First-principles data

[MACE-MPA-0 (machine-learned potential)] Nb₂Se₃ in P2₁/m, no. 11: unit cell volume (10 atoms) = 210.9 Å³
[BLYP+D3(BJ)] AgAu3Al4O8 in R-3m: unit cell volume (hexagonal axes, 48 atoms) = 546.3 Å³